[r2SCAN] AlCo4Mn3 (#139): phonon entropy at 50 K = 4.8 J/(mol K), phonon entropy at 100 K = 36.8 J/(mol K), phonon entropy at 200 K = 120.8 J/(mol K), phonon entropy at 298 K = 187.2 J/(mol K), phonon entropy at 600 K = 317.6 J/(mol K), phonon entropy at 1000 K = 417.6 J/(mol K)